DFT results

Within r²SCAN, BaSrNb₂O₆ (space group No. 123) is found to have a CIELAB L* of 60, an a* (redness/greenness) of 58, a CIE 1976 colour parameter b* of 57, a minimum ħω_p over polarizations of 4.65 eV, a −ε′/ε″ (633 nm) of 4.41 and an average interband ε2 from 800 to 2500 nm of 0.4.